WSe₂ [P6̄m2]
functional: r²SCAN+SOC
remark: The undoped crystal's own electrons and holes change the coefficient by 10 μV/K or more up to 10¹⁸ per cm³ at 900 K, and the second set's often at heavier doping and lower temperature too. Those values hang on the gap, and on giving electrons and holes the same relaxation time. r2SCAN usually makes a gap too narrow. HSE06 gives these bands a gap of 1.46 eV
intrinsic σ/τ along the a axis at 600 K: 0.00018 ×10¹⁸ per Ω m s
intrinsic σ/τ along the a axis at 900 K: 0.014 ×10¹⁸ per Ω m s

orthorhombic BaZn₂As₂
functional: r²SCAN+SOC
remark: The undoped crystal's own electrons and holes change the coefficient by 10 μV/K or more up to 10¹⁸ per cm³ at 600 K and up to 10¹⁹ at 900 K, and the second set's often at heavier doping and lower temperature too. Those values, of which some even have their sign reversed, hang on the gap, and on giving electrons and holes the same relaxation time. r2SCAN usually makes a gap too narrow. HSE06 gives these bands a gap of 0.72 eV
intrinsic σ/τ along the a axis at room temperature: 0.00012 ×10¹⁸ per Ω m s
intrinsic σ/τ along the a axis at 600 K: 0.028 ×10¹⁸ per Ω m s
intrinsic σ/τ along the a axis at 900 K: 0.22 ×10¹⁸ per Ω m s
undoped electrical conductivity over relaxation time along the b axis at room temperature: 0.00015 ×10¹⁸ per Ω m s
undoped electrical conductivity over relaxation time along the b axis at 600 K: 0.050 ×10¹⁸ per Ω m s
undoped electrical conductivity over relaxation time along the b axis at 900 K: 0.48 ×10¹⁸ per Ω m s

rock-salt ScSb [Fm-3m]
functional: r²SCAN+SOC
remark: The undoped crystal's own electrons and holes change the coefficient by 10 μV/K or more up to 10²¹ per cm³ at 300 K, up to 10²¹ at 600 K and up to 10²¹ at 900 K, and the second set's often at heavier doping and lower temperature too. Those values, of which some even have their sign reversed, hang on the overlap, and on giving electrons and holes the same relaxation time. r2SCAN can close a real gap. HSE06 gives these bands no gap
σ/τ at zero doping and T = 300 K: 140 ×10¹⁸ per Ω m s
σ/τ at zero doping and T = 600 K: 140 ×10¹⁸ per Ω m s
σ/τ at zero doping and T = 900 K: 150 ×10¹⁸ per Ω m s

Th3P4 [I-43d]
functional: HSE06+SOC
σ/τ at zero doping and T = 300 K: 7.9e-05 ×10¹⁸ per Ω m s
σ/τ at zero doping and T = 600 K: 0.046 ×10¹⁸ per Ω m s
σ/τ at zero doping and T = 900 K: 0.48 ×10¹⁸ per Ω m s

Re₂SbO₆ [C2/c]
functional: r²SCAN+SOC
remark: The undoped crystal's own electrons and holes change the coefficient by 10 μV/K or more up to 10²¹ per cm³ at 300 K, up to 10²¹ at 600 K and up to 10²¹ at 900 K, and the second set's often at heavier doping and lower temperature too. Those values, of which some even have their sign reversed, hang on the overlap, and on giving electrons and holes the same relaxation time. r2SCAN can close a real gap. HSE06 gives these bands no gap
electrical conductivity per relaxation time σ/τ of the undoped material in its most conductive direction at room temperature: 160 ×10¹⁸ per Ω m s
electrical conductivity per relaxation time σ/τ of the undoped material in its most conductive direction at 600 K: 150 ×10¹⁸ per Ω m s
electrical conductivity per relaxation time σ/τ of the undoped material in its most conductive direction at 900 K: 140 ×10¹⁸ per Ω m s
relaxation-time-normalized conductivity at room temperature (undoped, second-highest principal value): 140 ×10¹⁸ per Ω m s
relaxation-time-normalized conductivity at 600 K (undoped, second-highest principal value): 140 ×10¹⁸ per Ω m s
relaxation-time-normalized conductivity at 900 K (undoped, second-highest principal value): 130 ×10¹⁸ per Ω m s

HT-TiPtGe [Pnma]
functional: r²SCAN+SOC
remark: The undoped crystal's own electrons and holes change the coefficient by 10 μV/K or more up to 10²⁰ per cm³ at 300 K, up to 10²¹ at 600 K and up to 10²¹ at 900 K, and the second set's often at heavier doping and lower temperature too. Those values hang on the overlap, and on giving electrons and holes the same relaxation time. HSE06 gives these bands no gap
intrinsic σ/τ along the a axis at room temperature: 11 ×10¹⁸ per Ω m s
intrinsic σ/τ along the a axis at 600 K: 16 ×10¹⁸ per Ω m s
intrinsic σ/τ along the a axis at 900 K: 21 ×10¹⁸ per Ω m s
undoped electrical conductivity over relaxation time along the b axis at room temperature: 15 ×10¹⁸ per Ω m s
undoped electrical conductivity over relaxation time along the b axis at 600 K: 25 ×10¹⁸ per Ω m s
undoped electrical conductivity over relaxation time along the b axis at 900 K: 35 ×10¹⁸ per Ω m s

SrYAgSe3 [Cmcm]
functional: r²SCAN+SOC
intrinsic σ/τ along the a axis at 900 K: 0.00027 ×10¹⁸ per Ω m s
undoped electrical conductivity over relaxation time along the b axis at 900 K: 0.00011 ×10¹⁸ per Ω m s
intrinsic electrical conductivity in the c direction divided by the relaxation time at 900 K: 0.00013 ×10¹⁸ per Ω m s

SrGa2Te4 [Cccm]
functional: HSE06+SOC
intrinsic σ/τ along the a axis at 600 K: 0.0012 ×10¹⁸ per Ω m s
intrinsic σ/τ along the a axis at 900 K: 0.033 ×10¹⁸ per Ω m s
undoped electrical conductivity over relaxation time along the b axis at 600 K: 0.00077 ×10¹⁸ per Ω m s
undoped electrical conductivity over relaxation time along the b axis at 900 K: 0.024 ×10¹⁸ per Ω m s
intrinsic electrical conductivity in the c direction divided by the relaxation time at 600 K: 0.00072 ×10¹⁸ per Ω m s
intrinsic electrical conductivity in the c direction divided by the relaxation time at 900 K: 0.023 ×10¹⁸ per Ω m s